First-principles data

crystal	symmetry	method	theoretical E<sub>g</sub> of the non-polar reference phase [eV]
Nb2MoO8	P1	r2SCAN	0.16
orthorhombic magnesium silicon nitride	-	r2SCAN	3.49
Cd<sub>2</sub>OS	Cmc2<sub>1</sub>	r2SCAN	0.96
hexagonal potassium silicofluoride	-	r2SCAN	4.03
Ba<sub>5</sub>Ga<sub>4</sub>S<sub>7</sub>Te<sub>4</sub>	Imm2	r2SCAN+rVV10	0.73